crystal & symmetry & theory & result \\
\hline
V$_{2}$TaC$_{2}$ & C2/c & MACE-MPA-0 (machine-learned potential) & volume of the unit cell 221.9 Å³; number of atoms in the cell 20 \\
W2RuB2 & Immm & r²SCAN & volume of the unit cell (Z = 2) 111.4 Å³ \\
Sc$_{2}$PtAu & P4/mmm & r²SCAN & volume of the unit cell 74.16 Å³; number of atoms in the cell 4; volume per atom 18.54 Å³ \\
SrSbS2Cl & C2/m & GGA-PBEsol & volume of the unit cell (Z = 4) 556.6 Å³ \\
PtLiZn & I4mm & GGA-PBEsol & volume of the unit cell 78.20 Å³; number of formula units Z 2 \\
Ca$_{3}$CeV$_{4}$O$_{12}$ & Pm & r²SCAN+U & volume of the unit cell 221.0 Å³; number of formula units Z 1 \\
TiMo & R$\bar{3}$m & MACE-MPA-0 (machine-learned potential) & volume of the unit cell (hexagonal axes) 96.33 Å³; number of formula units Z 3 \\
InGaPSb & R3m & GGA-PBE & volume of the unit cell (hexagonal axes) 340.9 Å³; number of formula units Z 3 \\
Na$_{2}$BaMnCl$_{8}$ & P2/m & r²SCAN+U+rVV10 & volume of the unit cell (12 atoms) 299.4 Å³; volume per atom 24.95 Å³ \\
Y$_{2}$Rh$_{3}$PtSi$_{4}$ & P4/nmm & r²SCAN & volume of the unit cell 329.8 Å³; number of atoms in the cell 20; volume per atom 16.49 Å³ \\
ZrNbSi$_{4}$ & F222 & GGA-PBEsol & volume of the unit cell 365.4 Å³; number of atoms in the cell 24 \\
Ca$_{2}$PdSn$_{3}$ & Cm & r²SCAN & volume of the unit cell 304.8 Å³; number of atoms in the cell 12 \\